DFT results

GGA-PBE predicts that Ba2RuTiO6 (P4/mmm) has a conventional cell volume (10 atoms) of 131.1 Å³.

r²SCAN gives body-centered cubic silver a unit cell volume (2 atoms) of 34.98 Å³ and a volume per atom of 17.49 Å³.

r²SCAN predicts that LiZrGe (P-62m) has a unit-cell volume (9 atoms) of 155.8 Å³.

r²SCAN predicts that orthorhombic NaCuSe2 (sodium copper selenide) (Pnnm) has a unit cell volume (Z = 2) of 180.0 Å³.

r²SCAN gives hexagonal Pb7Br2F12 (P-6) a unit-cell volume of 371.9 Å³ and a number of formula units Z of 1.

SevenNet-l3i5+D3(BJ) (machine-learned potential) gives trigonal Ba3Al3Ge2SbO14 (P321) a unit cell volume of 330.9 Å³ and a number of formula units Z of 1.

rev-vdW-DF2 predicts that hexagonal barium titanium selenide (P63/mmc) has a volume of the unit cell of 253.6 Å³ and a number of formula units Z of 2.

r2SCAN0 predicts that K3SbS4 (Cmc21) has a conventional cell volume (Z = 4) of 937.6 Å³ and a volume per atom of 29.30 Å³.

MACE-MPA-0 (machine-learned potential) gives orthorhombic Cr3Fe3Ga2 intermetallic (Pmmm) a unit cell volume (8 atoms) of 100.1 Å³ and a volume per atom of 12.51 Å³.

r2SCAN+rVV10 gives cubic Rb2TlSbSe3 (P213) a conventional cell volume (28 atoms) of 966.0 Å³.

DFT-LDA gives trigonal RbMgAsBr6 (P312) a unit cell volume (9 atoms) of 297.4 Å³.

HSE gives trigonal NaGeBiTe3 (P3m1) a volume of the unit cell of 185.2 Å³, a number of formula units Z of 1 and a volume per atom of 30.87 Å³.